Computed values

At the r2SCAN+D3(BJ) level, a 2D form of mercury bromide (HgBr2) in P-3m1, #164 (3 ML) shows a cleavage energy of 0.2 J m-2.

At the r2SCAN level, BaAu2Ga3 intermetallic in C2/m, #12 shows a 5p-projected electron count per Ba site in the occupied bands of 5.9, a normalized first moment of the occupied Ba 5p projected density of states about EF of -13.70 eV, a 5d-projected electron count per Au site in the occupied bands of 9.6, a normalized first moment of the occupied Au 5d projected density of states about EF of -5.09 eV, a 4s-projected electron count per Ga site in the occupied bands of 1.4 and a normalized first moment of the occupied Ga 4s projected density of states about EF of -6.01 eV.

According to r2SCAN, B1 HfC (T = 300 K) has a cubic anharmonicity of the forces at classical thermal amplitudes as a percentage of the harmonic term of 9, a percent 4-phonon contribution to τ⁻¹ of heat-carrying phonons of 8 and a 100 × κC/(κP + κC) of 0.00.

According to PBEsol, La4ZnAg2Ga intermetallic in R-3m, #166 has a DOS near EF (about ±0.2 eV) of 1.139 states/eV per atom.

According to r2SCAN+U, KNa2NpO4 in Fmmm has a hull distance of 18 meV/atom and a density of 5.60 g/cc.

According to r2SCAN-L, Ti4Mn3Fe intermetallic in P4/mmm, #123 ((100) plane strained biaxially by +2%) has a DOS near EF (about ±0.2 eV) of 1.028 states/eV per atom.

At the r2SCAN+rVV10 level, PbFCl-type LaSF(001)/monoclinic XeF4(10-2) shows an ideal work of separation of 0.60 J m-2, a minimum atom–atom distance between film and substrate of 2.17 Å and an interface dipole barrier of -0.81 eV.

At the r2SCAN+rVV10 level, Cmce KO(111) on P63mc CuI(10-10) shows an ideal work of separation of 0.20 J m-2, a minimum atom–atom distance between film and substrate of 3.14 Å and an interface dipole barrier of -2.39 eV.